Computed values

We ran r2SCAN+U on Li4CrOsO6 (space group C2) and found that its formation energy is -2.06 eV atom⁻¹.
We ran r²SCAN on LaZnSn2 (space group P4/nmm) and found that its formation energy is -0.55 eV atom⁻¹.
We ran r2SCAN+rVV10 on ordered In0.5Ga2.5As2 (space group R3m) and found that its formation energy is -0.29 eV atom⁻¹.
When Ru3GaGe2 (space group P6/mmm) (P6/mmm order with 30% unlike pairs) is calculated with r²SCAN, the formation energy is 0.02 eV atom⁻¹.
We ran LDA on MgCd2Hg2Se5 (space group C2/m) (remark: doubtful: it includes the strain energy of another functional's geometry) and found that its formation energy is -0.52 eV atom⁻¹.
When NiGa2 (space group P4/mmm) is calculated with GGA-PBEsol, the formation energy is -0.31 eV atom⁻¹.
We ran r2SCAN+rVV10 on CaPaTaS6 (space group P-31c) and found that its formation energy is -1.62 eV atom⁻¹.
When Pt6Cu2Zn (space group Fmmm) is calculated with HSE, the formation energy is -0.27 eV atom⁻¹.
When Cd31TiSe32 (space group Pm-3m) is calculated with r²SCAN, the formation energy is -0.68 eV atom⁻¹.
Experimentally, (SF3)(BF4) (phase not stated) has a formation enthalpy of -2025 kJ/mol (298 K). When (SF3)(BF4) (trifluorosulfonium tetrafluoroborate) (space group P2_1/m) is calculated with r2SCAN+rVV10, the formation energy is -2.37 eV atom⁻¹.
When PbPr3Mn4O12 (space group Pm) is calculated with r²SCAN, the formation energy is -2.65 eV atom⁻¹.
When Zn2SeS (space group P-4m2) is calculated with HSE06+D3, the formation energy is -0.89 eV atom⁻¹.
We ran PET-OMAD-S (machine-learned potential) on Zr2CuB2 (space group Cmmm) and found that its formation energy is -0.68 eV atom⁻¹.
We ran r²SCAN on SrCa6Rh (space group C2/c) and found that its formation energy is -0.15 eV atom⁻¹.
When YMnTe3 (space group P-1) is calculated with r2SCAN+rVV10, the formation energy is -0.97 eV atom⁻¹.
When GdAg2 (space group I4/mmm) is calculated with PBE+D3, the formation energy is -0.29 eV atom⁻¹.
When BaLaCuSe3 (space group Pnma) is calculated with r2SCAN+rVV10, the formation energy is -1.88 eV atom⁻¹.
When ZnSiN2 (space group R-3m) is calculated with RPA@r2SCAN, the formation energy is -0.48 eV atom⁻¹.
When MnSn5O12 (space group Pmmm) is calculated with r2SCAN+rVV10, the formation energy is -1.93 eV atom⁻¹.
When WHfTe2S2 (space group Cm) is calculated with r2SCAN+rVV10, the formation energy is -0.78 eV atom⁻¹.
When RhAg2Zn3 (space group Cmmm) is calculated with r²SCAN, the formation energy is -0.19 eV atom⁻¹.
We ran HSE on YV3O9 (space group C2/c) and found that its formation energy is -2.73 eV atom⁻¹.
We ran WC on K2MnCl4Br2 (space group I4/mmm) (remark: doubtful: it includes the strain energy of another functional's geometry) and found that its formation energy is -1.56 eV atom⁻¹.
When SrAg4 (space group I4/mmm) is calculated with TPSS (remark: doubtful: it includes the strain energy of another functional's geometry), the formation energy is -0.06 eV atom⁻¹.